* CsAlF4 (space group P4/mmm), on the lattice of RbAlF4: GGA-PBEsol softest optical mode frequency at q = 0 (negative if unstable) 92.85 cm^-1
* RbNa2TmF6 (space group R3), H interstitial defect, growth conditions giving the lowest defect formation energy: r2SCAN with HSE06 band edges defect formation energy ΔHD,q (q = +1, EF = EV) -3.49 eV, defect formation energy ΔHD,q (q = 0, EF = EV) 3.28 eV, defect formation energy ΔHD,q (q = -1, EF = EV) 8.37 eV
* Fm-3m Cu(110) on Cmc21 Ge2ON2(110): r2SCAN+rVV10 with HSE06 band edges (remark: this method failed a lab check: a barrier's change between two metals on one substrate) n-type Schottky barrier height 2.03 eV, p-type Schottky barrier height 2.43 eV
* SrAlO(BO3) (space group Pccn): r²SCAN average Bader charge of Sr 1.67 e, average Bader charge of Al 2.56 e, average Bader charge of B 2.42 e, average Bader charge of O -1.66 e
* Ag3Mo2O8 (space group Cmce): r²SCAN Ag 4d partial density of states at the Fermi level per eV per Ag atom 0.46, Mo 4d partial density of states at the Fermi level per eV per Mo atom 0.043, O 2p partial density of states at the Fermi level per eV per O atom 0.11
* TaFe6P4 (space group P-6m2): r²SCAN abs(m_spin) on Ta (SOC) 0.21 μB
* CoPt4Ni3 (space group C2/m): PBEsol+DMFT largest persistent d-electron local moment in the paramagnet 1.675 μB, maximum instantaneous local moment of a d shell 1.928 μB
* C4H4Li2O6 (space group Cc): r2SCAN+rVV10 Li-projected mean phonon frequency 409 cm^-1, H-projected mean phonon frequency 1716 cm^-1, C-projected mean phonon frequency 945 cm^-1, O-projected mean phonon frequency 506 cm^-1